{"compound": "Ba3Nb4O12", "space_group": "Im-3m", "method": "r2SCAN", "magnetic moment [μB per formula unit]": 0.00}
{"compound": "HgCdP₄N₈", "space_group": "P4̄", "method": "r2SCAN", "magnetic moment [μB per formula unit]": 0.00}
{"compound": "Zn16ReP7N24", "space_group": "Cm", "method": "r²SCANh", "magnetic moment [μB per formula unit]": 0.00}
{"compound": "TiCr2Po4", "space_group": "C2/m", "method": "r2SCAN", "magnetic moment [μB per formula unit]": 8.01}
{"compound": "GdCoNi₄ intermetallic", "space_group": "Cmmm", "method": "r²SCAN+rVV10", "remark": "another spin order may be lower", "magnetic moment [μB per formula unit]": 10.29}
{"compound": "Y₂MnBBi", "space_group": "Cmcm", "method": "r²SCAN+rVV10", "magnetic moment [μB per formula unit]": 0.00}
{"compound": "Ni₄Au₂Ag₃ intermetallic", "space_group": "C2/m", "method": "r2SCAN", "remark": "another spin order may be lower", "magnetic moment [μB per formula unit]": 1.72}
{"compound": "monoclinic Bi₅O₇I", "method": "HSE06+D3", "magnetic moment [μB per formula unit]": 0.00}
{"compound": "Y₂₄Cu₇FeO₄₈ (yttrium copper iron oxide)", "space_group": "P1̄", "method": "r²SCAN+U", "remark": "the magnetic order is undecided", "magnetic moment [μB per formula unit]": 3.00}
{"compound": "Mn2FeGa", "space_group": "Fm-3m", "method": "PBEsol", "remark": "other calculations of this phase find no net moment", "magnetic moment [μB per formula unit]": 7.04}
{"compound": "LaSn₂Bi intermetallic", "space_group": "P4/mmm", "method": "r2SCAN", "magnetic moment [μB per formula unit]": 0.00}
{"compound": "potassium perrhenate (KReO₄)", "space_group": "C2/m", "method": "r2SCAN", "magnetic moment [μB per formula unit]": 0.00}
{"compound": "Na₅AmTaP₄ (sodium americium tantalum phosphide)", "space_group": "Cc", "method": "r2SCAN", "magnetic moment [μB per formula unit]": 7.00}
{"compound": "1T-zirconium ditelluride", "method": "optB86b-vdW", "magnetic moment [μB per formula unit]": 0.00}
{"compound": "W42Tc6Si11", "space_group": "Pmm2", "method": "r2SCAN", "magnetic moment [μB per formula unit]": 0.00}
{"compound": "γ′-WCo₃", "method": "PBE", "magnetic moment [μB per formula unit]": 0.8}
{"compound": "LiCr(SeO₃)₂", "space_group": "P3", "method": "r²SCAN+U", "remark": "the magnetic order is undecided", "magnetic moment [μB per formula unit]": 1.0}
{"compound": "germanium telluride (GeTe)", "space_group": "Cmc2₁", "method": "r²SCAN+rVV10", "magnetic moment [μB per formula unit]": 0.00}
{"compound": "iron(II,III) oxide (Fe₃O₄)", "space_group": "Fd3̄m", "method": "PBEsol+SOC", "remark": "doubtful: the run may have ended in a false, metastable or unconverged electronic or spin state", "magnetic moment [μB per formula unit]": 6.00}
{"compound": "BaTl₃InPo₃", "space_group": "Fmm2", "method": "r²SCAN+rVV10", "magnetic moment [μB per formula unit]": 0.00}
{"compound": "Li2BC3", "space_group": "P6/mmm", "method": "PBE", "magnetic moment [μB per formula unit]": 0.00}
{"compound": "Cu₂GaBS₄", "space_group": "I4̄", "method": "r2SCAN", "magnetic moment [μB per formula unit]": 0.00}
{"compound": "KBa₃US₆ (potassium barium uranium sulfide)", "space_group": "R3̄c", "method": "r²SCAN+rVV10", "magnetic moment [μB per formula unit]": 0.00}
{"compound": "vanadium(II) chloride (VCl₂)", "space_group": "Pbcn", "method": "r2SCAN", "magnetic moment [μB per formula unit]": 0.00}
{"compound": "Rb₄Ag₂CdTe₄ (rubidium silver cadmium telluride)", "space_group": "Amm2", "method": "r²SCAN+rVV10", "magnetic moment [μB per formula unit]": 0.00}
{"compound": "Zr₆CoAs₂ (zirconium cobalt arsenide)", "space_group": "P6̄2m", "method": "r2SCAN", "magnetic moment [μB per formula unit]": 0.00}
{"compound": "Ba₂NiPdO₄ (barium nickel palladium oxide)", "space_group": "P2₁/m", "method": "r2SCAN", "magnetic moment [μB per formula unit]": 0.00}
{"compound": "SrAl3", "space_group": "P63/mmc", "method": "r2SCAN", "magnetic moment [μB per formula unit]": 0.00}
{"compound": "ZnCo(PO₄)(OH)", "space_group": "P1̄", "method": "r²SCAN+U", "magnetic moment [μB per formula unit]": 0.00}
{"compound": "Si3As4", "space_group": "P21/m", "method": "r2SCAN", "magnetic moment [μB per formula unit]": 0.00}
{"compound": "Ag2Pd3O8", "space_group": "C2/m", "method": "r2SCAN", "magnetic moment [μB per formula unit]": 0.19}
{"compound": "Ti13C12", "space_group": "R-3", "method": "r2SCAN", "magnetic moment [μB per formula unit]": 0.00}